Computed values

Formula  Space group  Method  Remark  Result
CaO2  Pa-3  PBEsol  -  conventional cell volume (Z = 4) 157.1 Å³
CsRbPdH4  Pmmm  LC-ωPBE  -  unit-cell volume 159.9 Å³; number of atoms in the cell 7
Li₂NpPuS₄  P2/m  r2SCAN  -  unit cell volume 172.9 Å³; number of formula units Z 1; volume per atom 21.61 Å³
WMn  R-3m  MACE-MPA-0 (machine-learned potential)  not the ground state  cell volume V (hexagonal axes) 86.67 Å³; number of atoms in the cell 6; volume per atom 14.45 Å³
Hf3Co2Ge3  Cmcm  PBEsol  -  unit cell volume 497.9 Å³; number of formula units Z 4
Cu2HfP2  P-3m1  HSE03  -  unit-cell volume 77.26 Å³; number of formula units Z 1; volume per atom 15.45 Å³
InB₄P₅  R3m  rev-vdW-DF2  -  volume of the conventional unit cell (hexagonal axes) 428.0 Å³; number of formula units Z 3
Ba₂CuO₂Se  P4/mmm  PBEsol  -  volume of the conventional unit cell (6 atoms) 116.8 Å³
ZrPtGa  P6₃/mmc  PBEsol  -  conventional cell volume (6 atoms) 100.3 Å³
FeZrCl₆  P3̄1c  r²SCAN+U+rVV10  -  volume of the conventional unit cell 400.3 Å³; number of formula units Z 2; volume per atom 25.02 Å³
Ba₂PtNi₃  R3̄m  SG4  -  unit cell volume (hexagonal axes, Z = 3) 322.9 Å³
Sn₅S₃Se₂  Imm2  PBE  -  conventional cell volume 528.2 Å³; number of formula units Z 2
tiemannite (HgSe)  -  MACE-MPA-0 (machine-learned potential)  -  volume of the conventional unit cell 248.9 Å³; number of formula units Z 4; volume per atom 31.11 Å³
SrLu₂ZnO₅  Immm  r2SCAN  -  unit cell volume (18 atoms) 232.9 Å³; volume per atom 12.94 Å³
LaSb  P4/mmm  r2SCAN  -  unit cell volume (Z = 1) 62.65 Å³; volume per atom 31.32 Å³
La₂Co₂AlSi  P4mm  PBEsol  -  unit cell volume (6 atoms) 118.7 Å³